First-principles data

Calculations on EuBO₃ (R3̄c, No. 167) with r²SCAN yield a magnetic moment per formula unit of 6.0 μB.
Calculations on FeCo2Ni4 (Cm) with PBEsol (remark: another spin order may be lower) yield a magnetic moment per formula unit of 8.31 μB.
With r²SCAN, we obtain for Ti8C7 (Fm-3m) a magnetic moment per formula unit of 0.00 μB.
Calculations on AlGaNa₂O₄ (I4̄, No. 82) with r²SCAN yield a magnetic moment per formula unit of 0.00 μB.
With r²SCAN, we obtain for Ti4MnGa3 (I4/mcm) a magnetic moment per formula unit of 0.31 μB.
With r²SCAN, we obtain for LuTa8Ru (P4/nmm) a magnetic moment per formula unit of 0.00 μB.
With r²SCAN, we obtain for W₃Sr₂Rb₂O₁₂ (R3̄, No. 148) a magnetic moment per formula unit of 0.00 μB.
With r²SCAN, we obtain for SnGaMn₄C₂ (P6̄m2, No. 187) a magnetic moment per formula unit of 0.00 μB.
With r²SCAN, we obtain for Ti₅ZrC₃ (C2/m, No. 12) a magnetic moment per formula unit of 0.00 μB.
Calculations on NaBa2Ni3O6 (C2/m) with r2SCAN+U yield a magnetic moment per formula unit of 1.00 μB.
Calculations on V₂MnK₂O₇ (P4₂/mnm, No. 136) with r2SCAN+rVV10 yield a magnetic moment per formula unit of 0.00 μB.
With r²SCAN, we obtain for CaP₂ (Pna2₁, No. 33) a magnetic moment per formula unit of 0.00 μB.
With r2SCAN+rVV10, we obtain for KGe₃NbO₉ (P6̄c2, No. 188) a magnetic moment per formula unit of 0.00 μB.
With r²SCAN, we obtain for Sc₃TmO₆ (C2, No. 5) (remark: 4f moments left out) a magnetic moment per formula unit of 0.00 μB.
With r2SCAN+rVV10, we obtain for Ba₅Sb₄ (Cmce, No. 64) a magnetic moment per formula unit of 0.00 μB.
With PBEsol+SOC, we obtain for VMnInH₆ (P312, No. 149) (remark: another spin order may be lower) a magnetic moment per formula unit of 0.97 μB.
Calculations on K₂Cs₂OCl₂ (I4/mmm, No. 139) with r2SCAN+rVV10 yield a magnetic moment per formula unit of 0.00 μB.
With r²SCAN, we obtain for Al₃CoZr₃Si₂ (P6̄2m, No. 189) a magnetic moment per formula unit of 1.46 μB.
With r²SCAN, we obtain for Co₆IrMo (P4/mmm, No. 123) (remark: another spin order may be lower) a magnetic moment per formula unit of 9.64 μB.
Calculations on MnLi₂F₆ (P6₂22, No. 180) with r²SCAN (remark: the magnetic order is undecided) yield a magnetic moment per formula unit of 3.00 μB.
With r²SCAN, we obtain for RhBaSi (P2₁3, No. 198) a magnetic moment per formula unit of 0.00 μB.
With HSE06, we obtain for Er2InH2 (I4/mmm) (remark: 4f moments left out) a magnetic moment per formula unit of 0.00 μB.
Calculations on Bi₂Pb₅O₄F₈ (P1̄, No. 2) with r2SCAN+rVV10 yield a magnetic moment per formula unit of 0.00 μB.
With r2SCAN+SOC, we obtain for NdSbTe (P4/nmm) (remark: doubtful: the run may have ended in a false, metastable or unconverged electronic or spin state; other calculations of this phase find no net moment) a magnetic moment per formula unit of 3.16 μB.